{"compound": "CuScTi2S6", "space_group": "P1", "method": "PET-MAD corrected by r2SCAN, by classical dynamics", "activation energy for Cu diffusion in the perfect crystal from MD with a DFT-corrected potential [eV]": 0.16, "log₁₀ of the 600 K Cu self-diffusivity D* (defect-free lattice, may be an upper limit) [log₁₀ of cm²/s]": -4.94, "log₁₀ Cu-ion conductivity (or upper bound) of the defect-free crystal at 600 K from MD with a DFT-corrected potential [S/cm]": -0.53}